Simulation summary

Task: estimate the DFT-PBEsol result for ScCuIn (P6₃/mmc).
Answer: product of resistivity and electron mean free path in the ab plane 13.54 10⁻¹⁶ Ω m², c-axis resistivity–mean free path product 6.099 10⁻¹⁶ Ω m², νH 0.287, aggregate compressional wave velocity VP 4.687 km/s, vt (polycrystal) 2.560 km/s and Debye characteristic temperature from elastic data 323.4 K

Task: estimate the DFT-r2SCAN result for YScCuAg (P4mm).
Answer: product of resistivity and electron mean free path in the ab plane 11.81 10⁻¹⁶ Ω m² and c-axis resistivity–mean free path product 21.57 10⁻¹⁶ Ω m²